Task: estimate the DFT (r2SCAN) result for Ba₂Au₄In₃Ge (P4̄m2).
Answer: conventional cell volume 256.1 Å³, number of atoms in the cell 10 and volume per atom 25.61 Å³

Task: estimate the DFT (PBE) result for ScCu₂AlO₄ (P3̄m1).
Answer: unit cell volume (8 atoms) 93.76 Å³